Formula  Symmetry  Method  Result
Ti4O5  I4/m  harmonic phonons (r2SCAN+U, with PBEsol+U's Born charges)  vibrational entropy at 298 K by r2SCAN+U 147.6 J/(mol K); harmonic heat capacity at 298 K by r2SCAN+U 172.8 J/(mol K); lowest phonon among the waves that double the cell (negative if imaginary) by r2SCAN+U 105 cm⁻¹; ratio of the lowest phonon gap's upper edge to its lower (1 if there is no gap) by r2SCAN+U 1.05; highest phonon at Γ without the LO shift by r2SCAN+U 581 cm⁻¹; most imaginary phonon (negative, or 0 if there is none) by r2SCAN+U 0 cm⁻¹
Ra2SrMoO6  R-3, no. 148  r2SCAN+U, harmonic  vibrational entropy at 298 K by r2SCAN+U 291 J/(mol K); lowest phonon among the waves that double the cell (negative if imaginary) by r2SCAN+U 42 cm⁻¹; ratio of the lowest phonon gap's upper edge to its lower (1 if there is no gap) by r2SCAN+U 1.32; highest phonon at Γ without the LO shift by r2SCAN+U 786 cm⁻¹; most imaginary phonon (negative, or 0 if there is none) by r2SCAN+U 0 cm⁻¹; lowest optical phonon at Γ (negative if imaginary) by r2SCAN+U 21 cm⁻¹
Y8Cu7MgO20  P1, no. 1  harmonic phonons (r2SCAN+U, with PBEsol+U's Born charges)  vibrational entropy at 298 K by r2SCAN+U 749 J/(mol K); harmonic heat capacity at 298 K by r2SCAN+U 720 J/(mol K); lowest phonon among the waves that double the cell (negative if imaginary) by r2SCAN+U 38 cm⁻¹; ratio of the lowest phonon gap's upper edge to its lower (1 if there is no gap) by r2SCAN+U 1; highest phonon at Γ without the LO shift by r2SCAN+U 638 cm⁻¹; most imaginary phonon (negative, or 0 if there is none) by r2SCAN+U 0 cm⁻¹
CuNiMnO4  Imma, no. 74  harmonic phonons (r2SCAN+U, with PBEsol+U's Born charges)  vibrational entropy at 298 K by r2SCAN+U 121.8 J/(mol K); harmonic heat capacity at 298 K by r2SCAN+U 130.9 J/(mol K); lowest phonon among the waves that double the cell (negative if imaginary) by r2SCAN+U 56 cm⁻¹; ratio of the lowest phonon gap's upper edge to its lower (1 if there is no gap) by r2SCAN+U 1.01; highest phonon at Γ without the LO shift by r2SCAN+U 671 cm⁻¹; most imaginary phonon (negative, or 0 if there is none) by r2SCAN+U 0 cm⁻¹
Cr3(P2O7)2  P-1, no. 2  harmonic phonons (r2SCAN+U, with PBEsol+U's Born charges)  vibrational entropy at 298 K by r2SCAN+U 298 J/(mol K); harmonic heat capacity at 298 K by r2SCAN+U 330 J/(mol K); lowest phonon among the waves that double the cell (negative if imaginary) by r2SCAN+U 54 cm⁻¹; ratio of the lowest phonon gap's upper edge to its lower (1 if there is no gap) by r2SCAN+U 1.01; highest phonon at Γ without the LO shift by r2SCAN+U 1298 cm⁻¹; most imaginary phonon (negative, or 0 if there is none) by r2SCAN+U 0 cm⁻¹